Computed values

With PBEsol+DMFT, we obtain for Ba$_{2}$TiMn$_{3}$As$_{4}$O$_{2}$ (#69) (remark: not the ground state) a maximum long-time d-shell magnetic moment in the paramagnetic phase of 3.565 μ_B and a maximum instantaneous local moment of a d shell of 3.749 μ_B.
Calculations on a film, in (100) orientation, of LaNiCuSi$_{2}$ (about 8 Å thick (on the ordered crystal's own axes), with Zn for the outermost Cu) with PBEsol+DMFT yield a maximum long-time d-shell magnetic moment in the paramagnetic phase of 0.060 μ_B, a maximum instantaneous local moment of a d shell of 0.991 μ_B and a quasiparticle mass renormalization of 1.067.
With PBEsol+DMFT, we obtain for Co6AlGaSi4 (P6/mmm) a maximum long-time d-shell magnetic moment in the paramagnetic phase of 0.267 μ_B, a maximum instantaneous local moment of a d shell of 1.369 μ_B and a quasiparticle mass renormalization of 1.468.
Calculations on Hf$_{5}$CrN$_{6}$ (#12) with PBEsol+DMFT (remark: not the ground state) yield a maximum long-time d-shell magnetic moment in the paramagnetic phase of 2.296 μ_B and a maximum instantaneous local moment of a d shell of 2.641 μ_B.
With PBEsol+DMFT, we obtain for CaNiO$_{2}$ (#123) a maximum long-time d-shell magnetic moment in the paramagnetic phase of 1.754 μ_B and a maximum instantaneous local moment of a d shell of 1.830 μ_B.
Calculations on Nb$_{3}$Ru (#225) (at 15 GPa) with PBEsol+DMFT yield a maximum long-time d-shell magnetic moment in the paramagnetic phase of 0.082 μ_B, a maximum instantaneous local moment of a d shell of 1.717 μ_B and a quasiparticle mass renormalization of 1.104.
Calculations on B4MgMn2W (Pmmm) with PBEsol+DMFT yield a maximum long-time d-shell magnetic moment in the paramagnetic phase of 0.773 μ_B, a maximum instantaneous local moment of a d shell of 2.054 μ_B and a quasiparticle mass renormalization of 1.828.
With PBEsol+DMFT, we obtain for TiIr$_{2}$ (#65) a maximum long-time d-shell magnetic moment in the paramagnetic phase of 0.076 μ_B, a maximum instantaneous local moment of a d shell of 1.566 μ_B and a quasiparticle mass renormalization of 1.032.
Calculations on Ni$_{3}$PtSi$_{8}$ (#221) with PBEsol+DMFT yield a maximum long-time d-shell magnetic moment in the paramagnetic phase of 0.000 μ_B, a maximum instantaneous local moment of a d shell of 0.971 μ_B and a quasiparticle mass renormalization of 1.044.
With PBEsol+DMFT, we obtain for PdNiAuIn (Pmmm) (-2% biaxial strain in the (001) plane) a maximum long-time d-shell magnetic moment in the paramagnetic phase of 0.141 μ_B, a maximum instantaneous local moment of a d shell of 0.983 μ_B and a quasiparticle mass renormalization of 1.502.
With PBEsol+DMFT, we obtain for Co$_{3}$Ni (#187) (-0.5% biaxial strain in the (0001) plane) a maximum long-time d-shell magnetic moment in the paramagnetic phase of 0.754 μ_B, a maximum instantaneous local moment of a d shell of 1.607 μ_B and a quasiparticle mass renormalization of 2.100.
With PBEsol+DMFT, we obtain for the (101) surface of Zr5Fe4Rh (P4/mmm) (6.2 Å film) a maximum long-time d-shell magnetic moment in the paramagnetic phase of 2.060 μ_B and a maximum instantaneous local moment of a d shell of 2.444 μ_B.
Calculations on IrCo$_{2}$ (#227) with PBEsol+DMFT yield a maximum long-time d-shell magnetic moment in the paramagnetic phase of 0.593 μ_B, a maximum instantaneous local moment of a d shell of 1.579 μ_B and a quasiparticle mass renormalization of 1.708.
Calculations on CoTe (#194) (on the lattice of CrTe) with PBEsol+DMFT yield a maximum long-time d-shell magnetic moment in the paramagnetic phase of 1.218 μ_B, a maximum instantaneous local moment of a d shell of 1.722 μ_B and a quasiparticle mass renormalization of 4.860.
With PBEsol+DMFT, we obtain for Rh$_{4}$GaAl$_{3}$ (#123) a maximum long-time d-shell magnetic moment in the paramagnetic phase of 0.043 μ_B, a maximum instantaneous local moment of a d shell of 1.131 μ_B and a quasiparticle mass renormalization of 1.077.
With PBEsol+DMFT, we obtain for NaLi$_{2}$CrO$_{4}$ (#121) (at 7.5 GPa) a maximum long-time d-shell magnetic moment in the paramagnetic phase of 0.983 μ_B, a maximum instantaneous local moment of a d shell of 1.804 μ_B and a quasiparticle mass renormalization of 2.256.
Calculations on L12-ordered Fe$_{3}$Pt with PBEsol+DMFT yield a maximum long-time d-shell magnetic moment in the paramagnetic phase of 2.284 μ_B and a maximum instantaneous local moment of a d shell of 2.645 μ_B.
With PBEsol+DMFT, we obtain for ZrRhNiCu (#47) (+4.5% uniaxial strain along [001], other dimensions held) a maximum long-time d-shell magnetic moment in the paramagnetic phase of 0.025 μ_B, a maximum instantaneous local moment of a d shell of 1.183 μ_B and a quasiparticle mass renormalization of 1.067.
Calculations on VFe$_{4}$Pd (#216) (on the lattice of NbFe4Pd) with PBEsol+DMFT yield a maximum long-time d-shell magnetic moment in the paramagnetic phase of 1.601 μ_B, a maximum instantaneous local moment of a d shell of 2.304 μ_B and a quasiparticle mass renormalization of 3.783.
Calculations on NiTlSe (#12) with PBEsol+DMFT yield a maximum long-time d-shell magnetic moment in the paramagnetic phase of 0.086 μ_B, a maximum instantaneous local moment of a d shell of 0.997 μ_B and a quasiparticle mass renormalization of 1.269.
With PBEsol+DMFT, we obtain for Be$_{5}$Ti (#191) a maximum long-time d-shell magnetic moment in the paramagnetic phase of 0.202 μ_B, a maximum instantaneous local moment of a d shell of 1.745 μ_B and a quasiparticle mass renormalization of 1.197.
Calculations on La$_{3}$IrNi$_{2}$Pb$_{3}$ (#189) (-2.25% biaxial strain in the (0001) plane) with PBEsol+DMFT yield a maximum long-time d-shell magnetic moment in the paramagnetic phase of 0.055 μ_B, a maximum instantaneous local moment of a d shell of 1.000 μ_B and a quasiparticle mass renormalization of 1.105.
Calculations on FeNiP (#189) with PBEsol+DMFT yield a maximum long-time d-shell magnetic moment in the paramagnetic phase of 0.983 μ_B, a maximum instantaneous local moment of a d shell of 1.934 μ_B and a quasiparticle mass renormalization of 2.438.
With PBEsol+DMFT, we obtain for Cs$_{2}$MoBr$_{5}$I (#107) (on the lattice of Rb2MoBr5I) a maximum long-time d-shell magnetic moment in the paramagnetic phase of 1.930 μ_B, a maximum instantaneous local moment of a d shell of 2.368 μ_B and a quasiparticle mass renormalization of 3.305.